Calculated properties

Formula	Symmetry	Case	Functional	Remark	Result
Ni2ZrO5	P-1	-	r2SCAN+U	-	largest atomic magnetic moment 1.66 μ_B; net magnetization 0.00 T; energy of the lowest non-ferromagnetic order relative to the ferromagnetic state -9 meV per magnetic atom
CaMgGe	P4/nmm	-	r2SCAN	-	mass density 3.23 g/cm^3; ΔE vs. competing phases 23 meV per atom; atomization energy per atom 3.20 eV atom⁻¹
MgFeIr	Imma	neutral iron vacancy (VFe), iron-rich environment	r2SCAN	-	defect formation energy 1.13 eV
Pd2PtGe2	Cmc2_1	(0 1 0) surface plane, 20.4-Å-thick slab	rev-vdW-DF2	doubtful: it includes the strain energy of another functional's geometry	E_surf 1.18 J/m²